DFT results

Sr<sub>3</sub>Ni<sub>2</sub>O<sub>5</sub> (space group No. 71) by r2SCAN+U → average on-site force constant of Sr 139 N/m, average on-site force constant of Ni 264 N/m, average on-site force constant of O 154 N/m
ScVO3 (space group R-3) by r2SCAN+U → average on-site force constant of Sc 256 N/m, average on-site force constant of V 282 N/m, average on-site force constant of O 186 N/m
Ba<sub>2</sub>Pd(AsO<sub>4</sub>)<sub>2</sub> (space group No. 12) by r²SCAN → average on-site force constant of Ba 91 N/m, average on-site force constant of Pd 335 N/m, average on-site force constant of As 781 N/m, average on-site force constant of O 250 N/m
barium tetragermanate (space group No. 150) by r²SCAN → average on-site force constant of Ba 79 N/m, average on-site force constant of Ge 538 N/m, average on-site force constant of O 284 N/m
Ca<sub>3</sub>Ga<sub>2</sub>P<sub>4</sub> (space group No. 15) by r²SCAN → average on-site force constant of Ca 72 N/m, average on-site force constant of Ga 144 N/m, average on-site force constant of P 131 N/m
fcc calcium metal by r²SCAN → average on-site force constant of Ca 33 N/m
RbSbBrF<sub>3</sub> (space group No. 2) by r²SCAN → average on-site force constant of Rb 31 N/m, average on-site force constant of Sb 309 N/m, average on-site force constant of Br 33 N/m, average on-site force constant of F 112 N/m
Sr<sub>5</sub>Si<sub>2</sub>N<sub>6</sub> (space group No. 15) by r²SCAN → average on-site force constant of Sr 115 N/m, average on-site force constant of Si 488 N/m, average on-site force constant of N 222 N/m
BaTi2O5 (space group C2) by r²SCAN → average on-site force constant of Ba 109 N/m, average on-site force constant of Ti 382 N/m, average on-site force constant of O 199 N/m
VSiO<sub>3</sub> (space group No. 15) by r2SCAN+U → average on-site force constant of V 229 N/m, average on-site force constant of Si 716 N/m, average on-site force constant of O 327 N/m
SrSi7P10 (space group P1) by r²SCAN → average on-site force constant of Sr 21 N/m, average on-site force constant of Si 242 N/m, average on-site force constant of P 190 N/m
alpha-iron(II) sulphate (space group No. 63) by r2SCAN+U → average on-site force constant of Fe 152 N/m, average on-site force constant of S 1230 N/m, average on-site force constant of O 367 N/m